Task: estimate the r²SCAN+rVV10 with HSE06 band edges result for the Sm$_{\mathrm{i}}$ defect in Na$_3$SmBr$_6$ (sodium samarium bromide) in R$\bar{3}$, rhombohedral.
Answer: unpaired electrons outside 4f shells (charge +3) 0.00, unpaired electrons outside 4f shells (charge +2) 1, unpaired electrons outside 4f shells (charge +1) 2, unpaired electrons outside 4f shells (charge 0) 3 and unpaired electrons outside 4f shells (charge -1) 2

Task: estimate the r²SCAN with HSE06 band edges result for the Pr$_{\mathrm{Ca}}$ defect in langasite-type Ca$_3$Al$_3$NbSi$_2$O$_{14}$ (remark: further charges may be stable).
Answer: unpaired electrons outside 4f shells (charge +1) 0.00 and unpaired electrons outside 4f shells (charge 0) 1

Q: What does r²SCAN with HSE06 band edges give for the Dy$_{\mathrm{Mg}}$ defect in Mg$_3$MoN$_4$ (magnesium molybdenum nitride) in Pmn2$_1$, orthorhombic (site 2a: 0 0.16 0) (remark: further charges may be stable)?
A: The unpaired electrons outside 4f shells (charge +1) is 0.00 and the unpaired electrons outside 4f shells (charge 0) is 1.

Task: estimate the r²SCAN with HSE06 band edges result for the Zr$_{\mathrm{Tb}}$ defect in TbHo$_3$S$_6$ (terbium holmium sulfide) in P2$_1$/m, monoclinic (remark: further charges may be stable).
Answer: unpaired electrons outside 4f shells (charge +1) 0.00 and unpaired electrons outside 4f shells (charge 0) 1